First-principles data

compound & space group & functional & result \\
\hline
Sr$_{3}$Pd$_{2}$Sn$_{3}$ & C2/m, #12 & PET-MAD-S 1.6 (machine-learned potential) & unit cell volume 451.9 Å³; number of formula units Z 2 \\
Hf4O4TeS3 & Amm2 & HSE06+D3 & unit cell volume (Z = 2) 390.7 Å³ \\
HfNiSi$_{2}$ & Pmma, #51 & DFT (PBE) & unit cell volume (Z = 2) 121.4 Å³ \\
B2 SiRu & - & PET-OMAD-S (machine-learned potential) & unit cell volume (Z = 1) 24.61 Å³ \\
LaPtSbO$_{6}$ & P312, #149 & TM & unit cell volume (Z = 1) 125.7 Å³ \\
Co$_{3}$PtSi$_{4}$ & R3, #146 & GFN1-xTB (tight binding) & unit cell volume (hexagonal axes, Z = 3) 301.6 Å³; volume per atom 12.57 Å³ \\
C14 TiCr2 & P63/mmc & r2SCAN meta-GGA & unit cell volume (12 atoms) 159.0 Å³ \\
Lu2CS & R-3m & PET-MAD-S 1.6 (machine-learned potential) & unit cell volume (hexagonal axes, Z = 3) 206.6 Å³ \\
double perovskite Cs$_{2}$AgSbBr$_{6}$ & Fm-3m, #225 & DFT (PBEsol) & unit cell volume (40 atoms) 1360 Å³; volume per atom 34.01 Å³ \\
ScRhCu$_{2}$ & P2$_{1}$/m, #11 & r2SCAN meta-GGA & unit cell volume (48 atoms) 677.3 Å³ \\
KBa2BiO & P4/mmm & r2SCAN meta-GGA & unit cell volume (Z = 1) 157.3 Å³; volume per atom 31.45 Å³ \\
Be2GaSi2N5 & C2221 & r2SCAN meta-GGA & unit cell volume (40 atoms) 357.2 Å³; volume per atom 8.930 Å³ \\
TlPbSe$_{2}$ & Pmmn, #59 & rev-vdW-DF2 & unit cell volume 228.7 Å³; number of atoms in the cell 8 \\
B2 TiCo & Pm-3m, #221 & MEAM (force field) & unit cell volume 24.93 Å³; number of formula units Z 1 \\
KAg$_{2}$TlSe$_{2}$ & P-3m1, #164 & DFT (PBEsol) & unit cell volume 154.2 Å³; number of formula units Z 1; volume per atom 25.70 Å³ \\
La$_{3}$P$_{2}$S & Immm, #71 & MACE-MPA-0 (machine-learned potential) & unit cell volume (Z = 2) 324.0 Å³ \\